{"compound": "ZnGeAs2", "space_group": "Ama2", "method": "r2SCAN meta-GGA", "unit cell volume (Z = 8) [Å³]": 725.6}
{"compound": "monoclinic Bi₇SbSe₁₂", "space_group": "Pm", "method": "PET-OMAD-S+D3(BJ) (machine-learned potential)", "unit cell volume [Å³]": 513.3, "number of formula units Z": 1, "volume per atom [Å³]": 25.66}
{"compound": "trigonal LaYO₃", "space_group": "P3̄m1", "method": "DFT (PBEsol)", "unit cell volume (Z = 2) [Å³]": 146.1, "volume per atom [Å³]": 14.61}
{"compound": "rhombohedral Ca₃Pm₃TlSnN₂", "space_group": "R3̄m", "method": "r²SCAN+rVV10", "unit cell volume (hexagonal axes) [Å³]": 714.6, "number of formula units Z": 3}
{"compound": "ThSc3Ru4", "space_group": "R-3m", "method": "r2SCAN meta-GGA", "unit cell volume (hexagonal axes, 24 atoms) [Å³]": 422.2}
{"compound": "monoclinic Y₂(SeO₃)₂(SeO₄)", "space_group": "C2/c", "method": "HSE06 hybrid DFT", "unit cell volume [Å³]": 822.6, "number of formula units Z": 4}
{"compound": "tetragonal TaWNb₂Si₄As₄", "space_group": "I4mm", "method": "r2SCAN meta-GGA", "unit cell volume (24 atoms) [Å³]": 382.3}
{"compound": "defect chalcopyrite ZnGa2Se4", "space_group": "I-4", "method": "r²SCAN+rVV10", "unit cell volume [Å³]": 332.1, "number of formula units Z": 2}
{"compound": "orthorhombic TiTaHfAl₉", "space_group": "Fmm2", "method": "DFT (PBE)", "unit cell volume (48 atoms) [Å³]": 787.2}
{"compound": "Ga2Al3As5", "space_group": "R3m", "method": "BLYP", "unit cell volume (hexagonal axes) [Å³]": 752.4, "number of formula units Z": 3, "volume per atom [Å³]": 25.08}
{"compound": "rock-salt NaF", "method": "PBE+D3", "unit cell volume (8 atoms) [Å³]": 101.3}
{"compound": "HSbS2", "space_group": "C2/m", "method": "HSE06+D3(BJ)", "unit cell volume (Z = 4) [Å³]": 313.7}